First-principles data

Q: What does HSE06 give for CaYAlGeO6 in Pc?
A: The conventional cell volume (Z = 2) is 204.8 Å³.

Task: estimate the HSE06 result for ScHf2Cu3 intermetallic in P4/mmm, #123.
Answer: cell volume V 103.4 Å³ and number of formula units Z 1

Task: estimate the HSE12 result for the titanium gallium boride Ti3GaB in Pm-3m, #221.
Answer: cell volume 74.58 Å³ and number of atoms in the cell 5

Task: estimate the PET-OMAD-S (machine-learned potential) result for indium metal in Im-3m, #229.
Answer: conventional cell volume (2 atoms) 51.67 Å³

Task: estimate the PBEsol result for VNiGa intermetallic in P63/mmc, #194.
Answer: cell volume V (6 atoms) 74.05 Å³

Q: What does r2SCAN+rVV10 give for GeSe in P3m1?
A: The volume of the conventional unit cell is 52.68 Å³ and the number of formula units Z is 1.

Q: What does r2SCAN give for the barium gallium fluoride BaGaF5 in C2/c, #15?
A: The cell volume is 462.0 Å³, the number of formula units Z is 4 and the volume per atom is 16.50 Å³.

Q: What does LDA give for yttrium orthoscandate in P63/mmc, #194?
A: The volume of the conventional unit cell is 129.1 Å³ and the number of formula units Z is 2.

Task: estimate the PBEsol result for Ge2ClF5 in I4mm, #107.
Answer: unit cell volume (16 atoms) 291.7 Å³ and volume per atom 18.23 Å³

Task: estimate the r2SCAN result for AgInSO5 in C2/c.
Answer: volume of the unit cell (Z = 4) 426.2 Å³

Task: estimate the PET-MAD-S 1.6 (machine-learned potential) result for BaSrCd2Cr4O16 in P-4m2.
Answer: cell volume V 354.5 Å³ and number of formula units Z 1

Task: estimate the r2SCAN result for MnOsAl intermetallic in P4/nmm, #129.
Answer: unit cell volume (6 atoms) 75.15 Å³

Q: What does PBEsol give for ordered Al0.375Ga0.625P0.375As0.5Sb0.125 in Pm, #6?
A: The volume of the conventional unit cell (16 atoms) is 359.4 Å³.

Q: What does r2SCAN give for Ga2Lu2P2SbAs in P2, #3?
A: The cell volume is 186.2 Å³, the number of formula units Z is 1 and the volume per atom is 23.28 Å³.

Q: What does PBEsol give for the bismuth lanthanum oxide BiLaO3 in R3c, #161?
A: The unit-cell volume (hexagonal axes) is 499.0 Å³, the number of formula units Z is 6 and the volume per atom is 16.63 Å³.

Q: What does PBE give for LaMnAsBi in I4/mmm?
A: The unit cell volume is 394.5 Å³, the number of formula units Z is 4 and the volume per atom is 24.66 Å³.

Task: estimate the r2SCAN+rVV10 result for InZnAsTe in Pmn21, #31.
Answer: volume of the unit cell 225.0 Å³ and number of formula units Z 2

Task: estimate the PW91 result for rock-salt AgCl in Fm-3m.
Answer: unit cell volume (Z = 4) 176.0 Å³ and volume per atom 22.00 Å³

Q: What does r2SCAN give for MnCoRuSn intermetallic in Pmmm, #47?
A: The unit cell volume (Z = 1) is 57.70 Å³.

Q: What does r2SCAN+rVV10 give for K6OTe2 in P-3m1, #164?
A: The cell volume V (Z = 1) is 286.2 Å³.

Task: estimate the HSE06 result for AuAlSeS in Cm.
Answer: volume of the conventional unit cell 507.7 Å³ and number of formula units Z 6

Task: estimate the vdW-DF-cx result for the silver gold bromide AgAu2Br3 in Cmme, #67.
Answer: volume of the conventional unit cell (24 atoms) 635.5 Å³ and volume per atom 26.48 Å³

Q: What does rev-vdW-DF2 give for the lead manganese nitride Pb2MnN2 in I4/mmm, #139?
A: The unit-cell volume is 191.0 Å³ and the number of atoms in the cell is 10.

Task: estimate the PET-OMAD-S (machine-learned potential) result for In4BP5 in R3m, #160.
Answer: volume of the conventional unit cell (hexagonal axes, 30 atoms) 678.1 Å³

Task: estimate the HSE06 result for W3In intermetallic in Pm-3n, #223.
Answer: unit cell volume 132.3 Å³ and number of formula units Z 2

Q: What does Stillinger-Weber (force field) give for ordered Cd0.125Hg0.25Zn0.625Te in Pm, #6?
A: The unit-cell volume (16 atoms) is 484.3 Å³.

Q: What does vdW-DF2 give for InB2N2P in I-4m2, #119?
A: The unit cell volume is 137.8 Å³ and the number of atoms in the cell is 12.

Q: What does r2SCAN+U+rVV10 give for sanguite (potassium trichloridocuprate(II)) in P21/c, #14?
A: The unit cell volume (20 atoms) is 485.6 Å³.

Q: What does PET-MAD-S 1.6 (machine-learned potential) give for Mg14AlCd intermetallic in P-6m2, #187?
A: The cell volume (Z = 1) is 350.0 Å³.

Q: What does PBE+U give for Al4Mn3O6F6 in I-43m, #217?
A: The cell volume (Z = 2) is 594.3 Å³.

Task: estimate the HSE06 result for the vanadium titanium tantalum carbide VTiTaC3 in C2, #5.
Answer: unit-cell volume 119.2 Å³ and number of formula units Z 2

Task: estimate the r2SCAN+rVV10 result for magnesium tin nitride in P-4m2, #115.
Answer: unit-cell volume (4 atoms) 55.12 Å³